DFT results

Formula & Symmetry & System & Functional & Remark & Result & measured \\
\hline
Rh₁₂Fe₃Cr & P4/mmm & - & r2SCAN with spin–orbit coupling & - & theoretical maximum energy product 68 kJ/m³; net spin magnetization 0.59 T & - \\
Hf₂CuLaN₄ & Cmcm & - & r2SCAN & - & volume 13 Å3/atom & - \\
Zn₅Au₅Ca₂(011) surface & Pmmm & - & r2SCAN & - & surface formation energy 0.9 J m-2 & - \\
ZnGaAlO4 & Imma & electrons & HSE06 with spin–orbit coupling & - & thermoelectric power (TEP) at 300 K with doping of 1e+18 per cubic centimetre -348 μV/K; thermoelectric power (TEP) at 300 K with doping of 1e+19 per cubic centimetre -163 μV/K; thermoelectric power (TEP) at 300 K with doping of 1e+20 per cubic centimetre -45 μV/K & - \\
SiO₂ & C2 & -2.4% biaxial strain in the (010) plane & SevenNet-0+D3(BJ) (machine-learned potential) & - & minimum optical phonon frequency ω_min at the Γ point (imaginary modes negative) 34.25 cm^-1 & - \\
cubic Mo(110) contact on trigonal CaSb₂O₆(11-20) & - & - & r2SCAN+rVV10 with HSE06 band edges & this method failed a lab check: a barrier's change between two metals on one substrate & Φ_Bn 0.43 eV; Φ_Bp 4.37 eV & - \\
Al₄Cu₂Ni & Cmmm & - & HSEsol & without LO-TO splitting & highest phonon wavenumber at q = 0 (without LO–TO splitting) 379 cm^-1 & - \\
cubic ReO3 & Pm-3m & - & SG4 & - & compression modulus 258 GPa & bulk modulus 195.3 GPa (cubic, 293 K, adiabatic, Hill average from single-crystal elastic constants, resonance) \\
C6H6N2O4S & Cc & - & r2SCANh & - & theoretical minimum direct band gap 3.745 eV & - \\
Ni₅Y(10-10) surface & P6/mmm & YNi-terminated, with Ni beneath and, on the other side, Ni-terminated, with 2 Ni beneath & r2SCAN & - & averaged surface energy E_surf 2.08 J m-2; directionally averaged mean tensile surface stress f 1.5 N/m & - \\
V7S8 & P-1 & - & r2SCAN & - & average Bader charge of V 1.37 e; average Bader charge of S -1.20 e & - \\
Mo₂CuSbO₈ & C2/c & valence-band holes & r2SCAN with spin–orbit coupling & The undoped crystal's own electrons and holes change the coefficient by 10 μV/K or more up to 10¹⁹ per cm³ at 600 K and up to 10²⁰ at 900 K, and the second set's often at heavier doping and lower temperature too. Those values, of which some even have their sign reversed, hang on the gap, and on giving electrons and holes the same relaxation time. r2SCAN usually makes a gap too narrow. HSE06 gives these bands a gap of 1.51 eV; The holes are so heavy that they may hop rather than move in bands, which the calculation assumes & thermoelectric power (TEP) at 300 K with doping of 1e+18 per cubic centimetre 755 μV/K; thermoelectric power (TEP) at 300 K with doping of 1e+19 per cubic centimetre 557 μV/K; thermoelectric power (TEP) at 300 K with doping of 1e+20 per cubic centimetre 359 μV/K; thermoelectric power (TEP) at 300 K with doping of 1e+21 per cubic centimetre 164 μV/K & - \\